Simulation summary

r²SCAN predicts that trigonal Mg5CdS6 [P3m1] has a unit cell volume (Z = 1) of 276.6 Å³. r2SCAN+D3(BJ) predicts that monoclinic C10H8N6 [P21] has a conventional cell volume of 490.5 Å³, a number of atoms in the cell of 48 and a volume per atom of 10.22 Å³. DFT-LDA predicts that tetragonal SnMgCa [P4/nmm] has a cell volume (Z = 2) of 156.8 Å³. GGA-PBEsol predicts that rhombohedral LiK2Sb [R3m] has a unit cell volume (hexagonal axes) of 395.6 Å³, a number of atoms in the cell of 12 and a volume per atom of 32.97 Å³. GGA-PBE predicts that SnO2 [P6222] has a unit cell volume (Z = 3) of 209.5 Å³ and a volume per atom of 23.28 Å³. r²SCAN gives Zr10MoBi5 [I422] a volume of the unit cell (32 atoms) of 738.9 Å³ and a volume per atom of 23.09 Å³. GGA-PBEsol predicts that Ga3AlSb4 [P3m1] has a volume of the unit cell of 230.0 Å³ and a number of formula units Z of 1. HSE03+SOC predicts that tetragonal NiSc2Mg [P4/mmm] has a unit cell volume (Z = 1) of 79.27 Å³. r²SCAN gives tetragonal LaMg2 [I41/amd] a unit cell volume of 339.8 Å³ and a number of atoms in the cell of 12. SevenNet-l3i5 (machine-learned potential) gives rhombohedral Sr4N2HBr [R-3m] a unit cell volume (hexagonal axes) of 544.5 Å³ and a number of formula units Z of 3. PET-OMAD-S (machine-learned potential) predicts that HgTe [F-43m] has a cell volume V (8 atoms) of 277.3 Å³. GGA-PBEsol predicts that orthorhombic TaNbAsBi [Pmm2] has a volume of the conventional unit cell (Z = 2) of 158.1 Å³ and a volume per atom of 19.76 Å³. r2SCAN+rVV10 gives rhombohedral Y8AsTe3S3 [R-3m] a unit cell volume (hexagonal axes, Z = 3) of 1169 Å³ and a volume per atom of 25.98 Å³. GGA-PBE predicts that tetragonal Hg3S2Te [I4/mmm] has a conventional cell volume of 294.0 Å³ and a number of formula units Z of 2. SevenNet-l3i5 (machine-learned potential) predicts that Mg2Zn5S6Se [R3m] has a volume of the conventional unit cell (hexagonal axes, Z = 3) of 903.0 Å³ and a volume per atom of 21.50 Å³. r²SCAN predicts that rhombohedral PuLaN2 [R-3m] has a volume of the conventional unit cell (hexagonal axes, 12 atoms) of 199.2 Å³ and a volume per atom of 16.60 Å³.